[HSE06] Ga5PAs2Sb2 [R3m]: theoretical band gap = 0.20 eV
[HSE06] GeNb2O6 [C2/c]: theoretical band gap = 2.73 eV
[HSE06] RbHgRhCl6 [P312]: theoretical band gap = 3.60 eV
[HSE06] Rb3InP2 [P-1]: theoretical band gap = 1.15 eV
[r2SCAN+U] NaTaVO5 [C2/c]: theoretical band gap = 0.84 eV
[HISS] Zn3InAlS6 [R3m]: theoretical band gap = 0.89 eV
[DD-r2SCANH] Mg2VO4Cl [Pbcm]: theoretical band gap = 6.18 eV
[HSE06] Na3Ca2BiO6 [Fddd]: theoretical band gap = 3.35 eV
[r2SCAN+D4] Li3Se4 [P-6m2]: theoretical band gap = 0.00 eV
[PBE0] NiPdAg2O4 [P2/m], (001)-plane biaxial strain: -1%: theoretical band gap = 2.25 eV
[HSE06] Ba2PtAu6Zn [C2/m]: theoretical band gap = 0.00 eV
[HSE06] NaLi2Bi3S6 [C2/m]: theoretical band gap = 2.07 eV
[r2SCAN+U] Li8CoO6 [P63cm]: theoretical band gap = 1.48 eV
[DD-RSH-CAM with spin-orbit coupling] Hf3SnO8 [P2]: theoretical band gap = 6.81 eV
[HSE06] Na14Mg2O9 [P-3]: theoretical band gap = 3.46 eV
[r2SCANh] BaFeF4 [Cmc21]: theoretical band gap = 3.09 eV
[PBEsol] YGeSi [Cmcm]: theoretical band gap = 0.00 eV
[DD-PBE0] PbZn3SSe3 [Pmm2], using the PbCd3SSe3 cell parameters: theoretical band gap = 1.45 eV
[r2SCAN+rVV10] TlSnIF2 [P21/m]: theoretical band gap = 2.60 eV
[r2SCAN+rVV10] C16H22Ce2O14P4 [P-1]: theoretical band gap = 1.15 eV
[WC] RbGaHf2O6 [P4/mmm], +4.5% biaxial strain in the (110) plane: theoretical band gap = 1.42 eV
[HSE06] Na3InTe2 [Pn-3m]: theoretical band gap = 0.00 eV
[HSE06] CoFe3Sb2(PO4)6 [R3]: theoretical band gap = 2.74 eV
[HSE06] NbRhNi2 [P4/mmm]: theoretical band gap = 0.00 eV